Cs2PSe5 (space group P-1) was studied in BSE on r2SCAN, where its X-ray linear dichroism (XLD) at the phosphorus K edge equals 0.99 Mb and its BSE depth of the lowest-energy P K-edge XAS peak below the CBM equals 0.8 eV.